Ba3Au (P-3m1); PBEsol with the coupling to phonons; linear specific heat coefficient: 18.54 mJ/(mol K²)
LiTc2B2 (P4/mbm); PBEsol with the coupling to phonons; linear specific heat coefficient: 6.40 mJ/(mol K²)
Pt2Ge (I4/mmm); PBEsol with the coupling to phonons; linear specific heat coefficient: 2.45 mJ/(mol K²)
PdPt2 (P6_3/mmc); PBEsol with the coupling to phonons; linear specific heat coefficient: 20.21 mJ/(mol K²)
NaCaPdH6 (F-43m); PBEsol with the coupling to phonons; linear specific heat coefficient: 4.72 mJ/(mol K²)
KBaCu2P2 (P-3m1); PBEsol with the coupling to phonons; linear specific heat coefficient: 3.89 mJ/(mol K²)
LiScAl6 (Fm-3m); PBEsol with the coupling to phonons; linear specific heat coefficient: 8.26 mJ/(mol K²)
NbRh (P4/mmm); PBEsol with the coupling to phonons; linear specific heat coefficient: 6.79 mJ/(mol K²)
ThBiSb (I4/mmm); PBEsol with the coupling to phonons; linear specific heat coefficient: 3.02 mJ/(mol K²)
Li4H (Pm-3m); PBEsol with the coupling to phonons; linear specific heat coefficient: 7.82 mJ/(mol K²)
RaPt (P6_3/mmc); PBEsol with the coupling to phonons; linear specific heat coefficient: 1.03 mJ/(mol K²)
Ti2Re (P-3m1); PBEsol with the coupling to phonons; linear specific heat coefficient: 9.43 mJ/(mol K²)
La4Th (I4/mmm); PBEsol with the coupling to phonons; linear specific heat coefficient: 50.95 mJ/(mol K²)
CaAlSi (I4_1md); PBEsol with the coupling to phonons; linear specific heat coefficient: 5.92 mJ/(mol K²)
SrPt3As (P4mm); PBEsol with the coupling to phonons; linear specific heat coefficient: 18.46 mJ/(mol K²)
SrAl2H2 (P-3m1); PBEsol with the coupling to phonons; linear specific heat coefficient: 0.70 mJ/(mol K²)
Sc5S4 (P-3m1); PBEsol with the coupling to phonons; linear specific heat coefficient: 26.64 mJ/(mol K²)
Y2NbRu3 (Cmmm); PBEsol with the coupling to phonons; linear specific heat coefficient: 5.41 mJ/(mol K²)
LuScS2 (P63/mmc); PBEsol with the coupling to phonons; linear specific heat coefficient: 2.35 mJ/(mol K²)
NbSiAs (P4/nmm); PBEsol with the coupling to phonons; linear specific heat coefficient: 1.49 mJ/(mol K²)
La3GaO (Pm-3m); PBEsol with the coupling to phonons; linear specific heat coefficient: 8.99 mJ/(mol K²)
La3Si4 (Immm); PBEsol with the coupling to phonons; linear specific heat coefficient: 22.63 mJ/(mol K²)
θ-CuAl2 (I4/mcm); PBEsol with the coupling to phonons; linear specific heat coefficient: 3.23 mJ/(mol K²)
ScZrRhPd (F-43m); PBEsol with the coupling to phonons; linear specific heat coefficient: 13.38 mJ/(mol K²)
RbAgF3 (I4/mcm); PBEsol with the coupling to phonons; linear specific heat coefficient: 3.86 mJ/(mol K²)
CsCl-type LuPd (Pm-3m); PBEsol with the coupling to phonons; linear specific heat coefficient: 3.30 mJ/(mol K²)
ReAl4 (Im-3m); PBEsol with the coupling to phonons; linear specific heat coefficient: 9.93 mJ/(mol K²)
CuBe3 (I4/mmm); PBEsol with the coupling to phonons; linear specific heat coefficient: 2.09 mJ/(mol K²)
NbBeSi (P63/mmc); PBEsol with the coupling to phonons; linear specific heat coefficient: 3.22 mJ/(mol K²)
YThRh6H2 (Fm-3m); PBEsol with the coupling to phonons; linear specific heat coefficient: 20.08 mJ/(mol K²)
CsCl-type YTl (Pm-3m); PBEsol with the coupling to phonons; linear specific heat coefficient: 5.12 mJ/(mol K²)
BaCu2P2 (I4/mmm); PBEsol with the coupling to phonons; linear specific heat coefficient: 8.62 mJ/(mol K²)